Computed values

Q: What does MACE-MPA-0 (machine-learned potential) give for In<sub>3</sub>GaN<sub>4</sub> (space group P3m1, No. 156)?
A: The cell volume is 120.5 Å³, the number of formula units Z is 1 and the volume per atom is 15.07 Å³.

Task: estimate the r²SCAN+D3(BJ) result for BaLa<sub>2</sub>Nb<sub>2</sub>O<sub>9</sub> (space group I4/mmm, No. 139).
Answer: cell volume 392.8 Å³, number of formula units Z 2 and volume per atom 14.03 Å³